DFT results

Ce incorporated on the Hf site in amorphous La2Hf2O7 was studied in hybrid DFT (HSE06) (remark: this method failed its lab check; a learned potential made the glass), where its standard deviation of the thermodynamic transition level ε(+1/0) with respect to the VBM, over sites equals 0.19 eV and its standard deviation of the thermodynamic transition level ε(0/-1) with respect to the VBM, over sites equals 0.47 eV. Within r2SCAN+D3(BJ), sodium lithium actinium phosphide (NaLi2AcP2) (#164) is found to have a static dielectric constant of 21.0. barium osmium oxide (BaOsO5) (#44) was studied in DFT (r2SCAN), where its number of electrons in occupied 5p states per Ba atom equals 5.9, its barium 5p band centre (filled states only, valence band top at zero) equals -10.76 eV, its number of electrons in occupied 5d states per Os atom equals 4.6, its osmium 5d band centre (filled states only, valence band top at zero) equals -6.06 eV, its number of electrons in occupied 2p states per O atom equals 4.8 and its oxygen 2p band centre (filled states only, valence band top at zero) equals -2.73 eV. ordered Mg0.25Cd0.25Zn0.5Se (#121) was studied in r2SCAN+rVV10, where its valence-band hole effective mass within the ab plane equals 0.78 m_0 and its c-axis hole effective mass equals 0.87 m_0. Within hybrid DFT (HSE06), Bi2PuO4Cl (P4/mmm) is found to have a computed band gap of 0.00 eV. Sc3MgO (Cm) was studied in DFT (r2SCAN), where its number of interstitial electrons per formula unit equals 0.08. Within r2SCAN+rVV10, AgSeS2O8 (C2/m) is found to have a nearest-neighbour bond length d(S–O) of 1.44 Å, a nearest-neighbour bond length d(Se–O) of 2.06 Å and a nearest-neighbour bond length d(Ag–O) of 2.49 Å. Within hybrid DFT (HSE06), CaYCuAg (F-43m) (on the lattice of CaYAuAg) is found to have a computed band gap of 0.00 eV. Within DFT (r2SCAN), WNiPt3 intermetallic (#15) is found to have a 5d-projected local density of states at the Fermi level per eV per tungsten atom of 0.93, a 3d-projected local density of states at the Fermi level per eV per nickel atom of 1.07 and a 5d-projected local density of states at the Fermi level per eV per platinum atom of 0.50. Within r2SCAN+U, calcium yttrium nickel fluoride (CaYNiF7) (#4) is found to have a mean atomic volume of 12.5 Å³/atom. Na5AgGe2S7 (#15) was studied in DFT (r2SCAN), where its formation energy equals -0.97 eV/atom. Within TASK, a neutral Ga vacancy (site 2 of 2) in LiAgGa2S4 (I-4) (32-atom cell) is found to have a net μ_spin per cell of 3 μ_B and a max. atomic spin moment ms of 0.284 μ_B. Zr3Mn8Al intermetallic (#156) was studied in DFT (r2SCAN), where its compression modulus equals 77 GPa. Ag2CuAsTe4 (#82) (+2% (110) biaxial strain) was studied in HISS (remark: doubtful), where its computed band gap equals 0.53 eV. La2IrPtZn4 (Amm2) was studied in DFT (r2SCAN), where its N(EF) including spin-orbit coupling equals 0.45 per eV per atom and its SOC-corrected cohesive energy equals 3.79 eV/atom. Ba3Au2Zn intermetallic (#62) was studied in DFT (r2SCAN), where its mean atomic volume equals 34.7 Å³/atom. Within DFT (r2SCAN), pyrochlore Gd2Zr2O7 (remark: without LO-TO splitting) is found to have a highest Γ-point phonon frequency of 769 cm⁻¹. Within hybrid DFT (HSE06), GaMoSbO6 (#102) is found to have a high-frequency dielectric constant ε∞ of 4.82, a refr. index of 2.20, a birefringence of 0.152, an optical reflectivity at photon energies below Eg of 0.140 and an electronic polarizability of 13.3 Å³ per formula unit. LiAc2USe6 (R3) was studied in hybrid DFT (HSE06), where its computed band gap equals 2.33 eV. Within HSE06+BSE, titanium oxide (TiO2) (#33) (keeping the GeO2 lattice) is found to have an exciton binding energy (lowest direct state) of 1.196 eV, an energy of the lowest optically active exciton of 4.494 eV and a refractive index n at 589 nm with electron-hole interaction of 2.092. When unstrained TiO2 (anatase, I41/amd) is measured, the refractive index is 2.5612 (at 589.3 nm). When unstrained TiO2 (rutile, P42/mnm) is measured, the exciton binding energy is 6 meV, or 0.006 eV. Tc2O7 (Pbca) was studied in r2SCAN+rVV10, where its formation energy equals -1.39 eV/atom. Experiment gives it a formation enthalpy of -1112.9 kJ/mol (298 K). scandium ruthenium germanide (ScRu2Ge) (#123) was studied in DFT (r2SCAN), where its elastic tensor component C11 equals 307 GPa, its elastic tensor component C12 equals 173 GPa, its elastic tensor component C13 equals 126 GPa, its elastic tensor component C33 equals 334 GPa, its elastic tensor component C44 equals 78.1 GPa and its elastic tensor component C66 equals 117 GPa. Within r2SCAN+rVV10, against HSE06's band edges, P incorporated on the S sublattice in Si2H2S3 (#62) is found to have a defect donor level below the conduction band edge of 2.42 eV, an acceptor energy level EA measured from the top of the valence band of 2.27 eV, an energy separation between the deepest defect level and the nearest band edge of 2.25 eV, an acceptor-related emission peak energy of 1.90 eV and a classical capture barrier of 2.45 eV. Within DFT (r2SCAN), a neutral O vacancy (site 6 of 6) in SrBiNO5 (#1) (32-atom supercell) is found to have a computed width of the largest electronic gap close to EF of 2.384 eV and a computed occupied-unoccupied gap of 2.384 eV.